SrNi2Rh3 (space group P6/mmm) | r2SCAN | real part of the dielectric function at 633 nm -15 | optical dielectric constant (imaginary part, 633 nm) 25
AgNiMg$_5$ (space group #123) | r2SCAN | real part of the dielectric function at 633 nm -16 | optical dielectric constant (imaginary part, 633 nm) 18
Sr2ZnSn2 (space group C2/m) | r2SCAN | real part of the dielectric function at 633 nm 11 | optical dielectric constant (imaginary part, 633 nm) 23
LaNi4Ge2 (space group R-3m) | r2SCAN | real part of the dielectric function at 633 nm -4.0 | optical dielectric constant (imaginary part, 633 nm) 14
La2YAs3 (space group P-3m1) | r2SCAN+rVV10 | real part of the dielectric function at 633 nm 8.5 | optical dielectric constant (imaginary part, 633 nm) 9.5
CuNi$_4$Y$_2$Ge$_3$ (space group #115) | r2SCAN | real part of the dielectric function at 633 nm -4.5 | optical dielectric constant (imaginary part, 633 nm) 17
FeMnZr (space group #74) | r2SCAN | real part of the dielectric function at 633 nm 1.8 | optical dielectric constant (imaginary part, 633 nm) 29
Ru$_4$Hf$_3$P$_4$ (space group #71) | r2SCAN | real part of the dielectric function at 633 nm 6.4 | optical dielectric constant (imaginary part, 633 nm) 21
Zn$_8$Ru$_3$Y$_3$ (space group #71) | r2SCAN | real part of the dielectric function at 633 nm -8.7 | optical dielectric constant (imaginary part, 633 nm) 21
SrBaAs$_4$ (space group #6) | r2SCAN+rVV10 | real part of the dielectric function at 633 nm 9.4 | optical dielectric constant (imaginary part, 633 nm) 8.8
RhRuTa$_6$ (space group #139) | r2SCAN | real part of the dielectric function at 633 nm -6.2 | optical dielectric constant (imaginary part, 633 nm) 23
Al$_4$NiSr$_2$Ge$_2$ (space group #139) | r2SCAN | real part of the dielectric function at 633 nm 13 | optical dielectric constant (imaginary part, 633 nm) 21
Al$_3$Sc$_4$Ge (space group #25) | r2SCAN | real part of the dielectric function at 633 nm 0.73 | optical dielectric constant (imaginary part, 633 nm) 13
Zn$_3$CuLa$_3$ (space group #44) | r2SCAN | real part of the dielectric function at 633 nm -12 | optical dielectric constant (imaginary part, 633 nm) 16
BiInCa$_2$Sb (space group #11) | r2SCAN+rVV10 | real part of the dielectric function at 633 nm 4.6 | optical dielectric constant (imaginary part, 633 nm) 8.9
Zn$_3$PdSc$_4$ (space group #123) | r2SCAN | real part of the dielectric function at 633 nm -2.2 | optical dielectric constant (imaginary part, 633 nm) 13